Computed values

Q: What does PBEsol+SOC give for cubic NaMoTl2F6 in Fm-3m ((111) plane strained biaxially by +2%)?
A: The net magnetization is 0.30 μB/atom.

Q: What does r²SCAN + spin-orbit coupling give for Ba3Zn2As4 in C2/m (remark: The undoped crystal's own electrons and holes change the coefficient by 10 μV/K or more up to 10²⁰ per cm³ at 300 K, up to 10²⁰ at 600 K and up to 10²⁰ at 900 K, and the second set's often at heavier doping and lower temperature too. Those values, of which some even have their sign reversed, hang on the overlap, and on giving electrons and holes the same relaxation time. r2SCAN can close a real gap. HSE06 gives these bands no gap)?
A: The thermoelectric power of the undoped crystal along its lowest-resistivity direction at 300 K is -14 μV K⁻¹, the thermoelectric power of the undoped crystal along its lowest-resistivity direction at 600 K is -37 μV K⁻¹, the thermoelectric power of the undoped crystal along its lowest-resistivity direction at 900 K is -50 μV K⁻¹, the Seebeck coeff. (intrinsic, 2nd most conductive direction, 300 K) is -4 μV K⁻¹, the Seebeck coeff. (intrinsic, 2nd most conductive direction, 600 K) is 17 μV K⁻¹ and the Seebeck coeff. (intrinsic, 2nd most conductive direction, 900 K) is 20 μV K⁻¹.